{"compound": "monoclinic MgSiAsP", "space_group": "No. 9", "system": "V(P) defect", "method": "DD-RSH-CAM", "remark": "further charges may be stable", "transition level ε(+3/+1) measured from the VBM [eV]": 0.37, "transition level ε(+3/+1) measured down from the CBM [eV]": 1.64, "transition level ε(+1/0) measured from the VBM [eV]": 1.03, "transition level ε(+1/0) measured down from the CBM [eV]": 0.98, "transition level ε(0/-1) measured from the VBM [eV]": 1.34, "transition level ε(0/-1) measured down from the CBM [eV]": 0.67}
{"compound": "rhombohedral tetraaluminium tricarbide", "system": "Ti(Al) defect, 6c site at fractional coordinates (0, 0, 0.13), growth optimized for forming this defect", "method": "r2SCAN with HSE06 band edges", "remark": "further charges may be stable", "energy of defect formation with the Fermi level at the gap centre [eV]": 1.21}
{"compound": "monoclinic Fr2OsO2F4", "space_group": "No. 12", "method": "r²SCAN", "energy above the ground-state hull [meV/atom]": 0.0, "mass per unit volume [g/cm^3]": 6.87, "ΔHf (incl. SOC) [eV per atom]": -2.223}
{"compound": "hexagonal ytterbium disilicide", "space_group": "No. 191", "method": "r²SCAN", "optical dielectric constant (real part, 633 nm)": -18, "ε2 at 633 nm": 30}
{"compound": "trigonal InGa2TeSe2", "space_group": "No. 156", "system": "+2.4% (0001) biaxial strain", "method": "MACE-MPA-0+D3(BJ) (machine-learned potential)", "V/N [A^3/atom]": 28.9}
{"compound": "orthorhombic Ba2Sc2O5", "space_group": "No. 55", "system": "at 600 kelvin", "method": "r²SCAN", "cutoff frequency for 50% of the phonon heat transport [cm⁻¹]": 60, "cutoff frequency for 90% of the phonon heat transport [cm⁻¹]": 343}
{"compound": "α-quartz GeO2", "space_group": "P3121", "system": "Al on Ge's site next to Al on Ge's site", "method": "r²SCAN", "remark": "the host may rearrange around Al_Ge–Al_Ge(+1); a lower state of Al_Ge–Al_Ge(+1) may be missing; the host may rearrange around Al_Ge–Al_Ge(0)", "metastable transition level ε(+1/0) measured from the VBM [eV]": 0.38}
{"compound": "triclinic C12H11ClN4O4", "space_group": "No. 2", "method": "r2SCAN+rVV10", "closest H–N contact distance [Å]": 1.02, "closest H–O contact distance [Å]": 1.05, "closest C–H contact distance [Å]": 1.08, "closest O–N contact distance [Å]": 1.22, "closest C–O contact distance [Å]": 1.23, "closest C–N contact distance [Å]": 1.31}